Calculated properties

## GaCrWO6 (space group #102), at T = 300 K
r2SCAN+U results
lattice thermal conductivity: 11 W/(m K)
isotopically pure lattice thermal conductivity: 11 W/(m K)
lattice thermal conductivity in 100 nm grains: 6.4 W/(m K)
lattice thermal diffusivity: 3.9 mm²/s
isochoric heat capacity: 2.90 MJ/(m³ K)
heat capacity weighted anharmonic linewidth percent of frequency: 1.7

## Sr3Mg2Au3In (space group #38)
r²SCAN results
electrons per atom (filled shells, Au 5d): 9.8
band centre from the Fermi level (filled shells, Au 5d): -4.78 eV
electrons per atom (filled shells, In 5s): 1.7
band centre from the Fermi level (filled shells, In 5s): -5.25 eV
electrons per atom (filled shells, In 5p): 3.0
band centre from the Fermi level (filled shells, In 5p): -1.93 eV